Simulation summary

Task: estimate the r2SCAN meta-GGA result for Pb₂AcPaS₆ (R3).
Answer: r2SCAN gap without the coupling 1.85 eV

Task: estimate the r²SCAN with HSE06 band edges result for F incorporated on the O sublattice (F_O) in double perovskite calcium magnesium tungstate (4e site (0.26, 0.72, 0.45)) (remark: further charges may be stable).
Answer: transition level above valence band (+1/0) 3.79 eV and transition level below conduction band (+1/0) 1.05 eV